When amorphous Ge36Sb31Te33 is calculated with r2SCAN+rVV10 (remark: a learned potential made the glass; this method failed its lab check; its conductivities tend to be low), the thermal conductivity at 100 K from Allen-Feldman theory is 0.160 W/(m K), the thermal conductivity at 150 K from Allen-Feldman theory is 0.168 W/(m K), the thermal conductivity at 200 K from Allen-Feldman theory is 0.170 W/(m K), the thermal conductivity at 250 K from Allen-Feldman theory is 0.172 W/(m K), the thermal conductivity at 400 K from Allen-Feldman theory is 0.173 W/(m K) and the thermal conductivity at 500 K from Allen-Feldman theory is 0.174 W/(m K).